Calculated properties

1. tetragonal HfFeSi (P4/nmm, no. 129): r²SCAN (remark: doubtful) lattice parameter c 6.119 Å
2. cubic Ag3TaTe4 (P-43m, no. 215): r2SCAN and r2SCAN+rVV10 electronic contribution to the dielectric constant 6.73, lattice contribution to the static dielectric constant 0.50, refractive index n 2.59, optical anisotropy Δn 0.000, below-gap reflectance 0.197, α_e 40.2 Å³ per formula unit